DFT results

We ran AM05 on CuCdAlSe3 (copper cadmium aluminum selenide) (Cm) and found that its unit cell volume (Z = 2) is 289.5 Å³.

When PbBaGeS4 (P21/m) is calculated with r2SCAN+rVV10, the unit cell volume is 365.8 Å³ and the number of formula units Z is 2.

When CdZn5O6 (cadmium zinc oxide) (Cm) is calculated with PBEsol, the unit cell volume is 300.4 Å³, the number of formula units Z is 2 and the volume per atom is 12.52 Å³.

We ran PBE on BaPbSn2O6 (P4/mmm) and found that its unit cell volume is 143.2 Å³ and its number of formula units Z is 1.

When intermetallic Li9Al4 (C2/m) is calculated with PBE, the unit cell volume is 431.6 Å³ and the number of atoms in the cell is 26.

When Na3MnTi2S6 (P-1) is calculated with r2SCAN, the unit cell volume (12 atoms) is 224.5 Å³.

We ran RPBE on Au2Se3 (Fdd2) and found that its unit cell volume (Z = 8) is 1043 Å³.

We ran r2SCAN on ordered Sr0.75Ca0.25O (Pm-3m) and found that its unit cell volume (8 atoms) is 131.3 Å³ and its volume per atom is 16.41 Å³.